{"compound": "yttrium niobate", "space_group": "No. 115", "method": "DFT (PBEsol)", "cell volume (6 atoms) [Å³]": 67.51}
{"compound": "InAl₄PSb₄", "space_group": "No. 160", "method": "r²SCAN+SOC", "unit cell volume (hexagonal axes) [Å³]": 858.4, "number of formula units Z": 3}
{"compound": "HfTiB₄", "space_group": "No. 47", "method": "DFT (PBEsol)", "unit-cell volume [Å³]": 54.65, "number of formula units Z": 1}
{"compound": "Fe₂CH₄S₃", "space_group": "No. 63", "method": "r²SCAN+rVV10", "unit cell volume [Å³]": 608.8, "number of formula units Z": 4, "volume per atom [Å³]": 15.22}
{"compound": "PtTa₂S₄Se₂", "space_group": "No. 12", "method": "r²SCAN+D3(BJ)", "unit cell volume [Å³]": 363.9, "number of formula units Z": 2}
{"compound": "FeVO₄·H₂O", "space_group": "No. 15", "method": "r²SCAN+U", "unit cell volume (36 atoms) [Å³]": 392.0}
{"compound": "stishovite (SiO2)", "space_group": "P42/mnm", "method": "DFT (PBEsol)", "unit-cell volume (Z = 2) [Å³]": 47.73}
{"compound": "Ga₂Se₅", "space_group": "No. 87", "method": "HSE06 hybrid DFT", "unit cell volume (14 atoms) [Å³]": 357.5}
{"compound": "Na₂ThPbSeS₃", "space_group": "No. 6", "method": "r²SCAN+SOC", "unit cell volume [Å³]": 206.7, "number of formula units Z": 1, "volume per atom [Å³]": 25.84}
{"compound": "LaZnSi2", "space_group": "P21/m", "method": "r2SCAN meta-GGA", "unit cell volume (8 atoms) [Å³]": 160.0}
{"compound": "ordered Sc₆IrTe₀.₅Se₁.₅", "space_group": "No. 174", "method": "PET-OMAD-S (machine-learned potential)", "cell volume [Å³]": 358.9, "number of atoms in the cell": 18}
{"compound": "Ta2Mn2Ir3Rh", "space_group": "Fmmm", "method": "PET-OMat-S (machine-learned potential)", "conventional cell volume [Å³]": 470.4, "number of formula units Z": 4}
{"compound": "AmO2", "space_group": "Fm-3m", "method": "HSE06 hybrid DFT", "cell volume V [Å³]": 155.2, "number of atoms in the cell": 12, "volume per atom [Å³]": 12.94}
{"compound": "B₂Al₃P₃Sb₂", "space_group": "No. 160", "method": "r2SCAN meta-GGA", "cell volume (hexagonal axes) [Å³]": 597.2, "number of atoms in the cell": 30}
{"compound": "TlPb₂Cl₅", "space_group": "No. 14", "method": "r²SCAN+rVV10", "unit cell volume (32 atoms) [Å³]": 867.8}
{"compound": "MnP-type nickel monosilicide", "method": "AM05", "unit cell volume (8 atoms) [Å³]": 93.77}